Crystal  Theory  Remark  Result
ZnGeP2(100)/cubic ZnS(100) heterostructure, fit 2  r2SCAN+rVV10 with HSE06 band edges  not checked against measurements  VBO (ZnGeP2 relative to ZnS) 0.80 eV; CBO (ZnGeP2 relative to ZnS) -0.73 eV
Cu2CdSnTe4(101)/RbBr(110) heterostructure  r2SCAN+rVV10 with HSE06 band edges  -  VBO (Cu2CdSnTe4 relative to RbBr) 2.75 eV; CBO (Cu2CdSnTe4 relative to RbBr) -2.09 eV
CaO(100)/Ca4P2O(001) heterostructure  r2SCAN+rVV10 with HSE06 band edges  -  VBO (CaO relative to Ca4P2O) -2.14 eV; CBO (CaO relative to Ca4P2O) 1.13 eV
SiO2(100) (P4_12_12)/CuInS2(101) heterostructure  r2SCAN+rVV10 with HSE06 band edges  -  VBO (SiO2 relative to CuInS2) -3.62 eV; CBO (SiO2 relative to CuInS2) 2.75 eV
ZnAl2Te4(100)/TiNiSn(100) heterostructure  r2SCAN+rVV10 with HSE06 band edges  -  VBO (ZnAl2Te4 relative to TiNiSn) -0.45 eV; CBO (ZnAl2Te4 relative to TiNiSn) 1.15 eV
trigonal GeO2(10-10)/ZnGa2O4(111) heterostructure  r2SCAN+rVV10 with HSE06 band edges  -  VBO (GeO2 relative to ZnGa2O4) -1.37 eV; CBO (GeO2 relative to ZnGa2O4) -0.353 eV
F-43m GaN(110) on F-43m ScNiBi(110)  r2SCAN+rVV10 with HSE06 band edges  -  VBO (GaN relative to ScNiBi) -2.31 eV; CBO (GaN relative to ScNiBi) 0.49 eV
InGaAs2(112) [zincblende (110)]/CuAlTe2(110) heterostructure, fit 2  r2SCAN+rVV10 with HSE06 band edges  not checked against measurements  VBO (InGaAs2 relative to CuAlTe2) 0.14 eV; CBO (InGaAs2 relative to CuAlTe2) -1.41 eV
F-43m GaN(110) on F-43m AlAs(110)  r2SCAN+rVV10 with HSE06 band edges  -  VBO (GaN relative to AlAs) -1.08 eV; CBO (GaN relative to AlAs) -0.0576 eV
YInO3(10-10)/YCuO2(11-22) heterostructure  r2SCAN+rVV10 with HSE06 band edges  -  VBO (YInO3 relative to YCuO2) -1.77 eV; CBO (YInO3 relative to YCuO2) -2.13 eV
P4/nmm LaSF(001) on Fm-3m MgO(100)  r2SCAN+rVV10 with HSE06 band edges  -  VBO (LaSF relative to MgO) -0.459 eV; CBO (LaSF relative to MgO) -4.80 eV
CsBr(100)/Si(100) heterostructure  r2SCAN+rVV10 with HSE06 band edges  -  VBO (CsBr relative to Si) -3.12 eV; CBO (CsBr relative to Si) 1.33 eV
LiF(100)/ScNiSb(100) heterostructure  r2SCAN+rVV10 with HSE06 band edges  -  VBO (LiF relative to ScNiSb) -6.99 eV; CBO (LiF relative to ScNiSb) 4.50 eV
KCl(100)/RuTe2(100) heterostructure  r2SCAN+rVV10 with HSE06 band edges  -  VBO (KCl relative to RuTe2) -2.02 eV; CBO (KCl relative to RuTe2) 3.88 eV
ZnGeAs2(110)/AlInAs2(112) [zincblende (110)] heterostructure, fit 2  r2SCAN+rVV10 with dielectric-dependent hybrid r2SCAN band edges  not checked against measurements  VBO (ZnGeAs2 relative to AlInAs2) 0.35 eV; CBO (ZnGeAs2 relative to AlInAs2) -0.27 eV
CaF2(110)/C-type Pr2O3(110) heterostructure  r2SCAN+rVV10 with HSE06 band edges  4f levels left out  VBO (CaF2 relative to Pr2O3) -2.91 eV; CBO (CaF2 relative to Pr2O3) 1.53 eV
Bi2GeO5(110)/LaAsTe(100) heterostructure  r2SCAN+rVV10 with HSE06 band edges  -  VBO (Bi2GeO5 relative to LaAsTe) -2.86 eV
BeTe(100)/ZnSnP2(100) heterostructure, fit 2  hybrid DFT (HSE06)  not checked against measurements  VBO (BeTe relative to ZnSnP2) -0.22 eV; CBO (BeTe relative to ZnSnP2) 0.43 eV
PbClF(001)/GaAs(110) heterostructure, fit 2  r2SCAN+rVV10 with HSE06 band edges  -  VBO (PbClF relative to GaAs) -2.95 eV; CBO (PbClF relative to GaAs) 0.0303 eV
CaO(100)/Ba2SnO4(001) heterostructure  r2SCAN+rVV10 with HSE06 band edges  -  VBO (CaO relative to Ba2SnO4) 0.550 eV; CBO (CaO relative to Ba2SnO4) 1.44 eV
Li3N(10-10)/GaAs(110) heterostructure  r2SCAN+rVV10 with HSE06 band edges  -  VBO (Li3N relative to GaAs) -0.161 eV; CBO (Li3N relative to GaAs) 0.540 eV
I-42d CdGeAs2(100) on F-43m AlAs(100), fit 2  r2SCAN+rVV10  not checked against measurements  VBO (CdGeAs2 relative to AlAs) 0.55 eV; CBO (CdGeAs2 relative to AlAs) -1.01 eV
Hf2N2S(01-11)/rhombohedral Al2O3(01-12) heterostructure  r2SCAN+rVV10 with HSE06 band edges  -  VBO (Hf2N2S relative to Al2O3) 2.65 eV; CBO (Hf2N2S relative to Al2O3) -3.80 eV
Xe(111)/CaAl4O7(110) heterostructure  r2SCAN+rVV10 with HSE06 band edges  -  VBO (Xe relative to CaAl4O7) -1.24 eV; CBO (Xe relative to CaAl4O7) -0.146 eV